Simulation summary

crystal  symmetry  functional  result
potassium thallium molybdenum fluoride (K₂TlMoF₆)  P2₁/c  r2SCAN+U  magnitude of ms(Mo) with SOC 1.75 μ_B; total spin moment M_spin with spin–orbit coupling (SOC) 3.00 μB per formula unit
Ti-Ir-Pt compound Ti₂IrPt  Cmmm  r²SCAN  magnitude of ms(Ti) with SOC 0.41 μ_B
Nb-Co-Pt compound Nb₂Co₃Pt₂  C2/m  r²SCAN  magnitude of ms(Nb) with SOC 0.23 μ_B; total spin moment M_spin with spin–orbit coupling (SOC) 2.74 μB per formula unit
SrNpAs2  R-3m  r2SCAN+rVV10  magnitude of ms(Np) with SOC 3.11 μ_B; magnitude of ms(As) with SOC 0.15 μ_B
potassium uranium gold antimonide (KUAu₂Sb₂)  P3̄m1  r2SCAN+rVV10  magnitude of ms(U) with SOC 2.42 μ_B
manganese chromium vanadium telluride (MnCr₂VTe₆)  R3  r2SCAN+rVV10  magnitude of ms(Mn) with SOC 3.98 μ_B; magnitude of ms(Cr) with SOC 3.27 μ_B; magnitude of ms(V) with SOC 2.23 μ_B; magnitude of ms(Te) with SOC 0.19 μ_B; total spin moment M_spin with spin–orbit coupling (SOC) 12.14 μB per formula unit
silver gold vanadium sulfide (Ag₂AuV₃S₆)  P6̄2m  r²SCAN  magnitude of ms(V) with SOC 0.75 μ_B
CuV2Te4  Pm  r²SCAN  magnitude of ms(V) with SOC 1.95 μ_B; magnitude of ms(Te) with SOC 0.11 μ_B; total spin moment M_spin with spin–orbit coupling (SOC) 3.70 μB per formula unit
K2NpBr4Cl2  C2/m  r2SCAN+rVV10  magnitude of ms(Np) with SOC 2.73 μ_B
lead copper nickel fluoride (PbCuNiF₆)  C2/c  r2SCAN+U  magnitude of ms(Cu) with SOC 0.81 μ_B; magnitude of ms(Ni) with SOC 1.74 μ_B
calcium bismuth chromium oxide (Ca₂BiCrO₆)  P2₁/m  r2SCAN+U  magnitude of ms(Cr) with SOC 2.44 μ_B
Hf-Mo-Mn compound Hf₃MoMn₈  P1  r²SCAN  magnitude of ms(Mo) with SOC 0.19 μ_B; total spin moment M_spin with spin–orbit coupling (SOC) 0.52 μB per formula unit
plutonium rhodium hydride (PuRhH₃)  Pm3̄m  r²SCAN  magnitude of ms(Pu) with SOC 4.65 μ_B; total spin moment M_spin with spin–orbit coupling (SOC) 5.39 μB per formula unit
UCm₄O₁₀  I4/m  r²SCAN  magnitude of ms(U) with SOC 0.21 μ_B; magnitude of the Cm spin magnetic moment with spin-orbit coupling 5.90 μ_B; total spin moment M_spin with spin–orbit coupling (SOC) 25.28 μB per formula unit
Rh-Pt-In compound RhPt₆In  C2/m  r²SCAN  magnitude of ms(Rh) with SOC 0.63 μ_B; magnitude of ms(Pt) with SOC 0.11 μ_B; total spin moment M_spin with spin–orbit coupling (SOC) 1.21 μB per formula unit
thallium nickel iodide (Tl₂NiI₆)  C2/m  r2SCAN+U+rVV10  magnitude of ms(Ni) with SOC 1.17 μ_B; total spin moment M_spin with spin–orbit coupling (SOC) 0.52 μB per formula unit
UO(AsO4)  C2/c  r2SCAN+U  magnitude of ms(U) with SOC 0.83 μ_B
thallium lanthanum cerium telluride (Tl₃La₂CeTe₆)  C2/m  r2SCAN+rVV10  magnitude of ms(Ce) with SOC 1.04 μ_B; total spin moment M_spin with spin–orbit coupling (SOC) 0.99 μB per formula unit
corkite (PbFe₃(PO₄)(SO₄)(OH)₆)  -  r2SCAN+U  magnitude of ms(Fe) with SOC 4.00 μ_B
lanthanum neptunium sulfide (La₂NpS₅)  Pnma  r²SCAN  magnitude of ms(Np) with SOC 2.77 μ_B
V-Cr-Pt compound VCrPt₁₄  P4/mmm  r²SCAN  magnitude of ms(V) with SOC 1.13 μ_B; magnitude of ms(Cr) with SOC 3.01 μ_B
barium iron hafnium oxide (Ba₃Fe₂HfO₉)  P3̄m1  r2SCAN+U  magnitude of ms(Fe) with SOC 3.58 μ_B; total spin moment M_spin with spin–orbit coupling (SOC) 8.00 μB per formula unit
europium silver tungsten oxide (EuAgW₂O₈)  C2/m  r²SCAN  magnitude of ms(Eu) with SOC 5.93 μ_B; total spin moment M_spin with spin–orbit coupling (SOC) 5.98 μB per formula unit
lithium actinium rhodium oxide (LiAc₄RhO₈)  Cmmm  r²SCAN  magnitude of ms(Rh) with SOC 1.05 μ_B